Calculated properties

[GGA-PBEsol] ZnAl₅ in P-1: volume of the conventional unit cell (6 atoms) = 95.49 Å³, volume per atom = 15.91 Å³
[r²SCAN] Na₈Al₆HSi₆O₂₆Br in P1: volume of the conventional unit cell (Z = 1) = 698.4 Å³, volume per atom = 14.55 Å³